Simulation summary

Q: What does r²SCAN give for ScGaAlInO$_6$ (space group R3)?
A: The unit cell volume (hexagonal axes, 30 atoms) is 317.2 Å³ and the volume per atom is 10.57 Å³.

Task: estimate the GGA-PBEsol result for ReFe$_2$Si (space group Fm$\bar{3}$m).
Answer: unit cell volume (Z = 4) 186.4 Å³ and volume per atom 11.65 Å³

Task: estimate the LDA result for Zn$_2$Si (space group Fm$\bar{3}$m).
Answer: unit cell volume (12 atoms) 190.0 Å³

Q: What does SevenNet-l3i5 (machine-learned potential) give for TiVSi$_4$ (space group C2/m)?
A: The unit cell volume is 329.5 Å³ and the number of atoms in the cell is 24.